First-principles data

r²SCAN+rVV10 gives the (310) surface of cubic CsGeBr3 (Pm-3m) (ending in half a plane of CsGeBr over 2 Br) a half the trace of the surface stress tensor (tensile positive) of -0.2 N/m.

r²SCAN gives a Ru2 Sc1 Ti1(100) slab (Fm-3m) (top layer a half layer of Ru, then ScTi) a half the trace of the surface stress tensor (tensile positive) of 1.6 N/m.

r²SCAN gives a tetragonal MnCuAs(001) slab (top layer Mn, then As) a half the trace of the surface stress tensor (tensile positive) of 0.8 N/m.

r²SCAN gives a Ru1 Sc1 Si1(10-10) slab (P-62m) (top layer Sc, then Si) a half the trace of the surface stress tensor (tensile positive) of 3.0 N/m.